Simulation summary

[SevenNet-0 (machine-learned potential)] Ba3Mg4O7 (space group #71): unit cell volume (Z = 2) = 479.9 Å³, volume per atom = 17.14 Å³
[DFT (r2SCAN)] SrAu2ZnAl (space group I-4m2): unit cell volume (Z = 2) = 214.5 Å³
[DFT (r2SCAN)] TaVPt2 (space group #69): volume of the conventional unit cell (Z = 4) = 241.2 Å³, volume per atom = 15.08 Å³
[PET-MAD-S 1.6 (machine-learned potential)] AuSi4 (space group #68): unit-cell volume (Z = 4) = 321.4 Å³
[DFT (r2SCAN)] ε-dithulium trisulfide: unit cell volume (hexagonal axes, Z = 6) = 724.5 Å³
[DFT (r2SCAN)] Rb2KIrBr6 (space group #225): unit cell volume (Z = 4) = 1372 Å³
[vdW-DF3-opt1] ordered Al0.5Ga0.5 (space group #187): volume of the unit cell (2 atoms) = 34.49 Å³
[rev-vdW-DF2] rock-salt hafnium(III) nitride (space group #225): conventional cell volume (8 atoms) = 92.11 Å³, volume per atom = 11.51 Å³
[MACE-MPA-0 (machine-learned potential)] CdGeSeTe (space group #160): conventional cell volume (hexagonal axes) = 320.8 Å³, number of atoms in the cell = 12
[MACE-MPA-0 (machine-learned potential)] ScGaAl2O6 (space group #164): unit cell volume = 102.6 Å³, number of atoms in the cell = 10, volume per atom = 10.26 Å³
[optB88-vdW] Nb3Co2Cu (space group P-3m1): conventional cell volume = 87.62 Å³, number of formula units Z = 1
[optB88-vdW] Hf4CuC2S (space group #187): unit cell volume (8 atoms) = 121.8 Å³